Rh2Sb/Ge(111) metal-semiconductor junction by r2SCAN meta-GGA -> interface energy per unit area 0.00 J/m2
NbZn3/6H-SiC(000-1) metal-semiconductor junction by r2SCAN meta-GGA -> interface energy per unit area 1.69 J/m2
Y5Ge3/3C-SiC(110) metal-semiconductor junction by r2SCAN meta-GGA -> interface energy per unit area 1.64 J/m2
YSb/Si(100) metal-semiconductor junction by r2SCAN meta-GGA -> interface energy per unit area 0.78 J/m2
Ni2In/diamond(110) metal-semiconductor junction by r2SCAN meta-GGA -> interface energy per unit area 3.94 J/m2
WRh3/InAlP2(001) metal-semiconductor junction by r2SCAN meta-GGA -> interface energy per unit area 0.15 J/m2
TiN/AlGaN2(000-1) metal-semiconductor junction by r2SCAN meta-GGA -> interface energy per unit area 1.18 J/m2
Rh on ZnO(10-10) by r2SCAN meta-GGA -> interface energy per unit area 2.03 J/m2
ScRe2 on α-Ga2O3(0001) by r2SCAN meta-GGA -> interface energy per unit area -3.26 J/m2
HfN/β-Ga2O3(-201) metal-semiconductor junction by r2SCAN meta-GGA -> interface energy per unit area -2.56 J/m2
TiGe2/β-Ga2O3(010) metal-semiconductor junction by r2SCAN meta-GGA -> interface energy per unit area -0.16 J/m2
Hf2Si/Si(100) metal-semiconductor junction, with segregated H by r2SCAN meta-GGA -> interface energy per unit area 1.03 J/m2
MgAg on β-Ga2O3(001) by r2SCAN meta-GGA -> interface energy per unit area -2.33 J/m2
LaC2/BAs(001) metal-semiconductor junction by r2SCAN meta-GGA -> interface energy per unit area -0.56 J/m2
PtTe2/GaN(000-1) metal-semiconductor junction by r2SCAN meta-GGA -> interface energy per unit area 1.59 J/m2
Zr2Ni/GaSb(100) metal-semiconductor junction by r2SCAN meta-GGA -> interface energy per unit area -0.15 J/m2